InAlN2 (space group P3m1) / PET-OMat-S (machine-learned potential) / cell volume V 53.00 Å³ / number of atoms in the cell 4 / volume per atom 13.25 Å³
TaVTi4Ga2 (space group I4/mmm) / PBEsol / cell volume V (16 atoms) 246.9 Å³
NaScBi2As2 (space group Pmm2) / PBEsol / cell volume V 150.6 Å³ / number of atoms in the cell 6 / volume per atom 25.11 Å³
Ta3Al3C5 (space group P6_3/mmc) / PET-OMat-S (machine-learned potential) / cell volume V (Z = 2) 248.3 Å³
MoPd2Cu (space group I4/mmm) / PBEsol / cell volume V 110.7 Å³ / number of atoms in the cell 8
VCu5Sn2 (space group Pm) / HSE06 / cell volume V 120.2 Å³ / number of atoms in the cell 8 / volume per atom 15.02 Å³
TaOS (space group Pmn2_1) / PBEsol / cell volume V 91.61 Å³ / number of formula units Z 2
Tl3CePu2Te6 (space group C2/m) / r²SCAN+rVV10 / cell volume V (Z = 2) 862.1 Å³ / volume per atom 35.92 Å³
Mn3Fe(PO4)6 (space group R3) / r²SCAN+U / cell volume V (hexagonal axes, Z = 3) 1220 Å³
AuSn3Te4 (space group R3m) / r²SCAN+rVV10 / cell volume V (hexagonal axes, 24 atoms) 744.5 Å³
La4TiO4Se4 (space group C2/m) / HSE06 / cell volume V (Z = 2) 571.2 Å³
Na2PtF6 (space group Fm-3m) / PBEsol / cell volume V 489.5 Å³ / number of formula units Z 4